First-principles data

| Compound | Space group | Theory | Remark | Result |
|---|---|---|---|---|
| In₂GaPBi₂ | I4̄m2, tetragonal | PBEsol | - | cell volume 376.1 Å³; number of formula units Z 2 |
| intermetallic Ti₃RePt₂ | P4/mmm, tetragonal | HSE06 | - | cell volume 91.85 Å³; number of atoms in the cell 6 |
| SrTiP₂O₈ | C2/m, monoclinic | PBEsol | - | cell volume 310.0 Å³; number of atoms in the cell 24 |
| hafnium zirconium tin oxide (HfZrSnO₅) | Cmc2₁, orthorhombic | r2SCAN+rVV10 | - | cell volume 485.1 Å³; number of atoms in the cell 32; volume per atom 15.16 Å³ |
| Rb2MnGeS4 | Fddd | r2SCAN+rVV10 | - | cell volume 1819 Å³; number of atoms in the cell 64 |
| intermetallic Mg₂Au₆Ga | P4₂/mnm, tetragonal | r2SCAN | - | cell volume (Z = 2) 307.6 Å³ |
| Sr₄As₂ClBr | P1, triclinic | r2SCAN | - | cell volume 775.6 Å³; number of formula units Z 3 |
| zinc-blende InSb | F-43m | r2SCAN+D4 | - | cell volume (8 atoms) 278.4 Å³ |
| Heusler UNi₂In | - | LDA | - | cell volume (16 atoms) 252.7 Å³ |
| monoclinic InSe | - | PBE+D3(BJ) | - | cell volume (Z = 4) 205.9 Å³ |
| Al₃GaP₂Sb₂ | Pm, monoclinic | r2SCAN | - | cell volume (8 atoms) 196.3 Å³ |
| VGaGe | P3112 | PBEsol | - | cell volume (9 atoms) 128.9 Å³; volume per atom 14.32 Å³ |
| cesium indium zinc fluoride (CsInZnF₆) | P312, trigonal | PET-MAD-S 1.6+D3(BJ) (machine-learned potential) | - | cell volume (9 atoms) 169.7 Å³; volume per atom 18.85 Å³ |
| FeIr3 | P63/mmc | OFR2 | not the ground state | cell volume (Z = 2) 108.5 Å³; volume per atom 13.56 Å³ |
| intermetallic Sr₂RhZn | R3m, rhombohedral | PBEsol | - | cell volume (hexagonal axes, Z = 3) 375.4 Å³ |
| SiO2 | I41/amd | BKS (force field) | - | cell volume (Z = 4) 98.37 Å³ |